DFT results

We ran r2SCAN+U on NiMn2O6 [P-31m, #162] and found that its convex hull distance ΔE_hull is 139 meV atom⁻¹, its density of states at the Fermi level is 0.27 per eV per atom, its unenhanced Sommerfeld coefficient γ is 5.67 mJ/(mol K²) and its calculated density is 5.16 g/cc.